[DFT (r2SCAN)] monoclinic VB3 in C2/m: volume of the unit cell = 123.3 Å³, number of atoms in the cell = 16
[DFT (PBEsol)] titanium aluminum carbide 312 MAX phase: unit cell volume = 149.4 Å³, number of atoms in the cell = 12, volume per atom = 12.45 Å³
[HSE06+D3] monoclinic C7H8N4Te in P21: cell volume V (40 atoms) = 447.7 Å³
[DFT (r2SCAN)] Ag4Al3GaSe8 in P1: cell volume V = 396.2 Å³, number of formula units Z = 1
[DFT (r2SCAN)] Zr4CoPd4Pb4 in P-42m: unit cell volume (13 atoms) = 270.7 Å³, volume per atom = 20.82 Å³
[hybrid DFT (HSE06)] tetragonal Ca2RhGaN in P4/mmm: cell volume V = 94.58 Å³, number of atoms in the cell = 5
[MACE-MPA-0 (machine-learned potential)] tetragonal Ca2MgPt4Ge3 in P-4m2: unit cell volume = 192.9 Å³, number of formula units Z = 1, volume per atom = 19.29 Å³
[DFT (r2SCAN)] tetragonal MgTi2CoIr2Al2 in P-4m2: unit cell volume (Z = 1) = 114.4 Å³
[HISS+SOC] triclinic ordered Si0.625Ge0.375 in P1: cell volume V = 151.4 Å³, number of atoms in the cell = 8
[DFT (r2SCAN)] orthorhombic NaErGeO4 in Pnma: unit cell volume (28 atoms) = 378.6 Å³
[DFT (r2SCAN)] hexagonal Ba2Mg6In3 in P-62m: unit-cell volume (Z = 1) = 335.5 Å³
[DFT (r2SCAN)] tetragonal AlNb2O6 in P42/mnm: unit cell volume = 193.0 Å³, number of atoms in the cell = 18
[r2SCAN+rVV10] NaGaGeS4 in I-4: unit cell volume = 330.1 Å³, number of formula units Z = 2, volume per atom = 23.58 Å³
[r2SCAN+rVV10] rhombohedral Cs2RbMg3H9 in R-3m: unit-cell volume (hexagonal axes, Z = 3) = 711.4 Å³, volume per atom = 15.81 Å³
[hybrid DFT (HSE06)] defect chalcopyrite CdAl2S4 in I-4: cell volume = 320.3 Å³, number of atoms in the cell = 14, volume per atom = 22.88 Å³
[DFT (r2SCAN)] monoclinic LiNbMoO6 in Pc: conventional cell volume (18 atoms) = 213.7 Å³, volume per atom = 11.87 Å³
[r2SCANh] monoclinic Cu2(OH)F3 in Pc: unit cell volume (14 atoms) = 141.7 Å³, volume per atom = 10.12 Å³
[Stillinger-Weber (force field)] c-silicon: unit-cell volume = 160.2 Å³, number of atoms in the cell = 8, volume per atom = 20.02 Å³
[DFT (PBE)] ZrTa2N3 in C2/m: unit cell volume (24 atoms) = 268.6 Å³
[DFT (r2SCAN)] orthorhombic ScCo2Ga3 in Cmcm: cell volume V = 350.6 Å³, number of atoms in the cell = 24, volume per atom = 14.61 Å³
[DFT (r2SCAN)] Ta4ZrNbW2Co4 in Amm2: unit cell volume (Z = 2) = 365.9 Å³
[DFT (r2SCAN)] Ti4Al2ON in P-3m1: unit cell volume = 103.6 Å³, number of formula units Z = 1, volume per atom = 12.95 Å³
[DFT (r2SCAN)] orthorhombic BeHg4Se3Te2 in Imm2: volume of the unit cell (Z = 2) = 582.7 Å³
[DFT-LDA] Ta3Sb in Pm-3n: conventional cell volume = 141.7 Å³, number of atoms in the cell = 8, volume per atom = 17.71 Å³